DFT results

Q: What does DFT (PBEsol) give for monoclinic Ag1 Au1 Cl5 (C2/m, no. 12) (remark: doubtful: the cells may differ in a second way, such as a distortion that only some of them made, so their differences needn't come from the stated change)?
A: The unit cell volume is 389.8 Å³ and the number of formula units Z is 2.

Q: What does PBE+D3(BJ) give for epsilon-InSe?
A: The unit cell volume is 232.1 Å³, the number of formula units Z is 4 and the volume per atom is 29.02 Å³.

Task: estimate the DFT (PBEsol) result for orthorhombic Al2 In2 N3 Sb1 (Pmm2, no. 25).
Answer: unit cell volume 139.6 Å³, number of atoms in the cell 8 and volume per atom 17.45 Å³

Task: estimate the DFT (PBE) result for hexagonal Bi1 K1 O3 Zn4 (P$\bar{6}$m2, no. 187).
Answer: unit cell volume 174.7 Å³ and number of atoms in the cell 9

Q: What does DFT (PBEsol) give for tetragonal Hf1 O6 Sr2 Ti1 (I4/m, no. 87)?
A: The unit cell volume is 252.2 Å³ and the number of atoms in the cell is 20.

Q: What does r2SCAN meta-GGA give for hexagonal O1 Sr1 (P6$_{3}$mc, no. 186)?
A: The unit cell volume (8 atoms) is 173.7 Å³.

Task: estimate the r2SCAN meta-GGA result for B2 LaZn.
Answer: unit cell volume (Z = 1) 52.88 Å³

Task: estimate the BEEF-vdW result for gamma-MoC.
Answer: unit cell volume 20.88 Å³, number of atoms in the cell 2 and volume per atom 10.44 Å³